Calculated properties

| crystal | symmetry | functional | main peak of electron energy loss by TDDFT [eV] |
|---|---|---|---|
| Al3MgSi6 | Pmma, no. 51 | time-dependent r2SCAN | 15.7 |
| double perovskite Ba2MnMoO6 | - | time-dependent LDA | 27.1 |